DFT results

r²SCAN predicts that monoclinic Zr6TiIn5 (P2/m) (remark: metallic, and in good metals electrons carry most of the heat) has a B/G ratio of 2.25, a longitudinal speed of sound of 4.63 km/s, a transverse sound velocity of 2.45 km/s, a Debye-averaged speed of sound of 2.74 km/s, a θ_Debye of 292 K and a lower limit of lattice thermal conductivity of 0.68 W/mK.

r²SCAN gives Nb2VPd (P4/mmm) (remark: metallic, and in good metals electrons carry most of the heat) a B/G ratio of 6.60, a longitudinal speed of sound of 5.07 km/s, a transverse sound velocity of 1.80 km/s, a Debye-averaged speed of sound of 2.05 km/s, a θ_Debye of 241 K and a lower limit of lattice thermal conductivity of 0.76 W/mK.

r2SCAN+U gives monoclinic MgMn2V4O12 (C2) a B/G ratio of 2.91, a longitudinal speed of sound of 5.86 km/s, a transverse sound velocity of 2.85 km/s, a Debye-averaged speed of sound of 3.20 km/s, a θ_Debye of 404 K and a lower limit of lattice thermal conductivity of 1.2 W/mK.

r²SCAN gives Ti5VZn4 (P4/mmm) (remark: metallic, and in good metals electrons carry most of the heat) a B/G ratio of 2.19, a longitudinal speed of sound of 5.80 km/s, a transverse sound velocity of 3.09 km/s, a Debye-averaged speed of sound of 3.45 km/s, a θ_Debye of 413 K and a lower limit of lattice thermal conductivity of 1.1 W/mK.

r²SCAN predicts that monoclinic MgSc5N6 (C2/m) (remark: metallic, and in good metals electrons carry most of the heat) has a B/G ratio of 1.44, a longitudinal speed of sound of 9.65 km/s, a transverse sound velocity of 5.79 km/s, a Debye-averaged speed of sound of 6.40 km/s, a θ_Debye of 850 K and a lower limit of lattice thermal conductivity of 2.3 W/mK.

r2SCAN+U gives orthorhombic Cs2MnO4 (Pnma) a B/G ratio of 2.11, a longitudinal speed of sound of 3.12 km/s, a transverse sound velocity of 1.68 km/s, a Debye-averaged speed of sound of 1.88 km/s, a θ_Debye of 202 K and a lower limit of lattice thermal conductivity of 0.47 W/mK.

r²SCAN gives tetragonal Cu6MnWSe8 (P-4m2) (remark: metallic, and in good metals electrons carry most of the heat) a B/G ratio of 1.78, a longitudinal speed of sound of 3.31 km/s, a transverse sound velocity of 1.88 km/s, a Debye-averaged speed of sound of 2.08 km/s, a θ_Debye of 222 K and a lower limit of lattice thermal conductivity of 0.50 W/mK.

r²SCAN gives cubic ErTl (Pm-3m) (remark: metallic, and in good metals electrons carry most of the heat) a B/G ratio of 3.32, a longitudinal speed of sound of 2.75 km/s, a transverse sound velocity of 1.27 km/s, a Debye-averaged speed of sound of 1.44 km/s, a θ_Debye of 144 K and a lower limit of lattice thermal conductivity of 0.34 W/mK.

r2SCAN+U predicts that triclinic InV3O8 (P1) has a B/G ratio of 3.07, a longitudinal speed of sound of 6.72 km/s, a transverse sound velocity of 3.20 km/s, a Debye-averaged speed of sound of 3.60 km/s, a θ_Debye of 463 K and a lower limit of lattice thermal conductivity of 1.4 W/mK.

r2SCAN+rVV10 gives C20H12Cd3N14S6 (P-1) a B/G ratio of 2.36, a longitudinal speed of sound of 3.42 km/s, a transverse sound velocity of 1.78 km/s, a Debye-averaged speed of sound of 1.99 km/s, a θ_Debye of 250 K and a lower limit of lattice thermal conductivity of 0.69 W/mK.

r2SCAN+U+rVV10 predicts that monoclinic CrI2 (C2/m) has a B/G ratio of 1.73, a longitudinal speed of sound of 2.48 km/s, a transverse sound velocity of 1.41 km/s, a Debye-averaged speed of sound of 1.57 km/s, a θ_Debye of 145 K and a lower limit of lattice thermal conductivity of 0.28 W/mK.

r²SCAN gives orthorhombic ScFe4B2 (Cmmm) (remark: metallic, and in good metals electrons carry most of the heat) a B/G ratio of 1.89, a longitudinal speed of sound of 6.66 km/s, a transverse sound velocity of 3.71 km/s, a Debye-averaged speed of sound of 4.13 km/s, a θ_Debye of 556 K and a lower limit of lattice thermal conductivity of 1.6 W/mK.

r2SCAN+rVV10 gives hexagonal RbPbAs (P63mc) a B/G ratio of 1.75, a longitudinal speed of sound of 2.77 km/s, a transverse sound velocity of 1.58 km/s, a Debye-averaged speed of sound of 1.75 km/s, a θ_Debye of 160 K and a lower limit of lattice thermal conductivity of 0.31 W/mK.

r²SCAN predicts that tetragonal Ti3Ru4Al (I4/mmm) (remark: metallic, and in good metals electrons carry most of the heat) has a B/G ratio of 1.99, a longitudinal speed of sound of 6.72 km/s, a transverse sound velocity of 3.69 km/s, a Debye-averaged speed of sound of 4.11 km/s, a θ_Debye of 507 K and a lower limit of lattice thermal conductivity of 1.3 W/mK.

r²SCAN predicts that tetragonal Sc2Ti2O5Se2 (I4/mmm) has a B/G ratio of 1.19, a longitudinal speed of sound of 4.87 km/s, a transverse sound velocity of 3.07 km/s, a Debye-averaged speed of sound of 3.38 km/s, a θ_Debye of 403 K and a lower limit of lattice thermal conductivity of 0.99 W/mK.

r²SCAN gives Cu2Cr3TaS8 (R-3m) a B/G ratio of 2.18, a longitudinal speed of sound of 5.66 km/s, a transverse sound velocity of 3.02 km/s, a Debye-averaged speed of sound of 3.37 km/s, a θ_Debye of 386 K and a lower limit of lattice thermal conductivity of 0.96 W/mK.